DFT results

TASK run on tetragonal AlPu3 (space group #99) finished: D(E) averaged from about 0.4 eV below to about 0.4 eV above EF = 1.886 states/eV per atom, largest single-site spin moment (m_max) = 4.964 Bohr magnetons
r2SCAN+SOC run on monoclinic WCuS4 (space group #13), under an applied pressure of 4 GPa finished: D(E) averaged from about 0.4 eV below to about 0.4 eV above EF = 0.463 states/eV per atom
OFR2 run on trigonal barium disilicide, neutral interstitial Au atom, periodic cell with 27 atoms finished: D(E) averaged from about 0.4 eV below to about 0.4 eV above EF = 0.292 states/eV per atom
TM run on orthorhombic WNbTa2Se8 (space group #25), biaxial ε∥ = +3%, (010) plane finished: D(E) averaged from about 0.4 eV below to about 0.4 eV above EF = 0.589 states/eV per atom
HSE06 run on tetragonal ordered Mg1.5Zn0.5Au (space group #123) finished: D(E) averaged from about 0.4 eV below to about 0.4 eV above EF = 0.244 states/eV per atom
LDA run on TiVO4 (space group Pnc2) finished: D(E) averaged from about 0.4 eV below to about 0.4 eV above EF = 0.460 states/eV per atom, electron spin polarization in an energy window around EF = 80.44 %, largest single-site spin moment (m_max) = 0.914 Bohr magnetons
PBEsol run on rhombohedral Fe4Mn3 (space group #146), Fe-site Al (site 2 of 2), 1 of 20 replaced (remark: doubtful) finished: D(E) averaged from about 0.4 eV below to about 0.4 eV above EF = 1.318 states/eV per atom, electron spin polarization in an energy window around EF = 34.67 %, M_tot per cell = 47.96 Bohr magnetons, largest single-site spin moment (m_max) = 2.150 Bohr magnetons
rVV10 run on CrAl (space group P4/nmm) finished: D(E) averaged from about 0.4 eV below to about 0.4 eV above EF = 0.592 states/eV per atom
LDA run on trigonal Sc2LaNO2 (space group #164) finished: D(E) averaged from about 0.4 eV below to about 0.4 eV above EF = 0.225 states/eV per atom
MGGAC run on NbIr7 (space group Fm-3m) finished: D(E) averaged from about 0.4 eV below to about 0.4 eV above EF = 0.697 states/eV per atom
r2SCAN run on PtNi12Sb3 (space group P4/mmm), Zn substituting for Ni (site 5 of 5), 8.33% Zn finished: D(E) averaged from about 0.4 eV below to about 0.4 eV above EF = 1.032 states/eV per atom
rVV10 run on A15 AlMo3, Al-site In, 1 of 8 replaced finished: D(E) averaged from about 0.4 eV below to about 0.4 eV above EF = 0.460 states/eV per atom